Crystal	Space group	System	Theory	Remark	Result
PdMn7	Fm-3m	-	r2SCAN	-	mean density of states in a window of roughly ±0.2 eV centred on EF 0.869 states/eV per atom; DOS spin polarization near EF -61.71 %; maximum local spin moment 3.845 Bohr magnetons
(0001) LiAu6Sn9 surface	P3m1	-	r2SCAN	-	specific surface energy 0.40 J m-2
SrZn2Ge2	P4/nmm	-	r2SCAN	-	minimum Zn–Ge interatomic distance 2.48 Å; minimum Sr–Ge interatomic distance 3.32 Å
strontium metaborate	Pbcn	Sr self-interstitial (Sr_i)	r²SCAN with HSE06 band edges	further charges may be stable	unpaired-electron count n_unp at a net charge of +2 0.00; unpaired-electron count n_unp at a net charge of +1 1; unpaired-electron count n_unp at a net charge of 0 0.00
LuPdCuSn	F-43m	in the ScPdCuSn lattice	PBEsol	-	lowest zone-centre optic mode frequency (negative when imaginary) 116.5 1/cm
Y6CoAl2	Imm2	-	r2SCAN	-	net magnetic moment μ 0.33 Bohr magnetons per atom
Bi2FeInO6	R3	temp. 300 K	r²SCAN+U	-	median phonon MFP for thermal transport 39 nm; median heat-carrier speed 2.3 km s⁻¹; median relaxation time τ of the heat carriers 14 ps
MgZn2Al2	I4/mmm	-	r2SCAN	-	K0 73 GPa
Cu2HgSnTe3Se	Cm	hole carriers	r²SCAN + spin-orbit coupling	The undoped crystal's own electrons and holes change the coefficient by 10 μV/K or more up to 10²⁰ per cm³ at 300 K, up to 10²⁰ at 600 K and up to 10²⁰ at 900 K, and the second set's often at heavier doping and lower temperature too. Those values, of which some even have their sign reversed, hang on the overlap, and on giving electrons and holes the same relaxation time. r2SCAN can close a real gap. HSE06 gives these bands a gap of 0.15 eV	maximum PF/τ at 300 K 6.0 ×10¹⁰ W/(m K² s); maximum PF/τ at 600 K 22 ×10¹⁰ W/(m K² s); maximum PF/τ at 900 K 39 ×10¹⁰ W/(m K² s)
Cs3Sc3NpS8	R-3m	-	r²SCAN+rVV10	-	largest sphere-integrated spin magnetic moment 2.91 Bohr magnetons
BaAgZrF7	Pnma	-	r2SCAN	-	average volume per atom 14.7 Å³/atom
Na2ZrSeO6	R-3	(0001)-plane biaxial strain: +1%	PET-OMat-S (machine-learned potential)	-	average volume per atom 11.6 Å³/atom
AlSb(BO3)2	R-3	-	HSE06	-	calculated electronic band gap 4.84 eV
BaAs2P	C2/m	-	DD-r²SCANH with spin-orbit coupling	-	Eg^dir − Eg (DD-r2SCANH) 0.45 eV
Mg3Nb2O8	Cmce	O-site Cl (ClO), crystallographic site 8f, atomic coordinates (0, 0.0, 0.24)	r²SCAN with HSE06 band edges	further charges may be stable	charge-state transition level (+1/0) referenced to the VBM 4.75 eV
CuMg2InS4	I-42m	In-site Zn (ZnIn), growth conditions most conducive to defect formation	r²SCAN with HSE06 band edges	further charges may be stable	defect formation enthalpy with the Fermi energy at midgap 0.46 eV
Pr3NS3	Pnma	-	r2SCAN	-	C11 74.7 GPa; C12 50.3 GPa; C13 25.7 GPa; C22 139 GPa; C23 48.6 GPa; C33 85.8 GPa
CrSe2	R3m	at 300 K	r²SCAN+rVV10	-	lattice thermal conductivity (kL) 27 W m-1 K-1; κL (isotopically pure) 28 W m-1 K-1; lattice thermal conductivity at a grain size of 100 nm 13 W m-1 K-1; lattice thermal diffusivity (D_lat) 14 mm²/s; volumetric heat capacity at constant volume 1.90 MJ/(m³ K); heat-capacity-weighted anharmonic phonon linewidth as a percentage of frequency 0.80
ordered Hf0.875Ti0.125O2	P1	-	r2SCAN	signs depend on the cell's orientation	linear electrooptic coefficient r32 (ionic term) 8.12 pm/V; linear electrooptic coefficient r31 (ionic term) -5.18 pm/V; linear electrooptic coefficient r62 (ionic term) 4.19 pm/V; linear electrooptic coefficient r21 (ionic term) 2.97 pm/V; linear electrooptic coefficient r11 (ionic term) 2.85 pm/V; linear electrooptic coefficient r61 (ionic term) -2.07 pm/V
CaBi2SnO6	R3	-	r2SCAN	without LO-TO splitting	maximum zone-center phonon frequency (no LO-TO splitting) 622 1/cm
Ni2PuO6	Pnnm	-	r²SCAN+U	-	plasma energy ħω_p 1.55 eV; rms band velocity at the Fermi level 1.88 ×10⁵ m/s; ρλ 41.4 ×10⁻¹⁶ Ω m²; minimum plasma energy ħω_p 0.70 eV; highest plasma frequency ωp in any direction 1.98 eV; resistivity scaling figure of merit ρλ for the best axis 27.7 ×10⁻¹⁶ Ω m²
SrTiN2	P4/nmm	N-site O (ON), multiplicity 2, Wyckoff letter c, fractional position 0.25, 0.25, 0.68	r²SCAN with HSE06 band edges	further charges may be stable	charge-state transition level (+1/0) referenced to the VBM 1.95 eV; charge-state transition level (+1/0) under the CBM 0.01 eV
RhPdIn2	Pm-3m	-	PBEsol	doubtful	ΔE relative to the Fm-3m configuration -10.80 meV/atom
BaSnO3/KTaO3 on NdScO3(001)	-	-	a dielectric-dependent hybrid + spin-orbit coupling	this method failed a lab check: barrier for electrons	conduction band offset (KTaO3 relative to BaSnO3) 0.453 eV